Simulation summary

AlHfTi2N4 (No. 10) by r2SCAN → volume of the unit cell (Z = 1) 78.79 Å³
CdHgZn2Se4 (R3m) by LDA → volume of the unit cell (hexagonal axes) 591.8 Å³, number of atoms in the cell 24, volume per atom 24.66 Å³
NbV2O6 (No. 7) by r2SCAN+U → volume of the unit cell 192.2 Å³, number of formula units Z 2, volume per atom 10.68 Å³
Li2Ge2O5 (No. 37) by r2SCAN+rVV10 → volume of the unit cell (36 atoms) 445.3 Å³, volume per atom 12.37 Å³
hexagonal TbPdAl by r2SCAN → volume of the unit cell 178.4 Å³, number of atoms in the cell 9
SrCa3Pd4Ag4 (No. 25) by PET-OMat-S (machine-learned potential) → volume of the unit cell 254.2 Å³, number of formula units Z 1, volume per atom 21.19 Å³
IrPtNi3Al5 (P4mm) by SevenNet-l3i5 (machine-learned potential) → volume of the unit cell (Z = 1) 129.8 Å³
La3ScAs4 (No. 164) by r2SCAN+rVV10 → volume of the unit cell (72 atoms) 1948 Å³, volume per atom 27.06 Å³
LaF3 (No. 59) by r2SCAN → volume of the unit cell 101.4 Å³, number of formula units Z 2
Ga15CrSi16O48 (Cm) by PBE0 → volume of the unit cell (160 atoms) 1832 Å³
CsRbMg2Br3I3 (P-6m2) by RPBE → volume of the unit cell (10 atoms) 436.0 Å³
Na3NpZr2S6 (C2/m) by r2SCAN → volume of the unit cell (Z = 2) 505.4 Å³, volume per atom 21.06 Å³
ZrV2O5 (No. 14) by HSE06 → volume of the unit cell 684.2 Å³, number of formula units Z 8
Ta4NbW5 (Cmmm) by PBEsol → volume of the unit cell 329.8 Å³, number of formula units Z 2
BaHfInSi2 (No. 65) by PET-OMat-S (machine-learned potential) → volume of the unit cell 491.2 Å³, number of formula units Z 4, volume per atom 24.56 Å³
LTO La2NiO4 by PBE → volume of the unit cell 385.3 Å³, number of formula units Z 4
YZn5 (No. 191) by PBE → volume of the unit cell 102.5 Å³, number of atoms in the cell 6
Co3Ag2Al (No. 12) by EAM (force field) → volume of the unit cell 169.9 Å³, number of formula units Z 2
CaMgSi (No. 216) by PBEsol → volume of the unit cell 297.9 Å³, number of formula units Z 4
NbNi5 (No. 65) by HSE06 → volume of the unit cell 137.6 Å³, number of formula units Z 2
zinc-blende GaSb (F-43m) by PBE+D3(BJ) → volume of the unit cell 230.3 Å³, number of atoms in the cell 8, volume per atom 28.79 Å³
LuAlCO (No. 186) by vdW-DF2 → volume of the unit cell 107.7 Å³, number of formula units Z 2, volume per atom 13.47 Å³
RaZr6O13 (No. 2) by r2SCANh → volume of the unit cell (Z = 2) 561.6 Å³, volume per atom 14.04 Å³
PbN3Br (Pnma) by HSE06 → volume of the unit cell (Z = 4) 404.0 Å³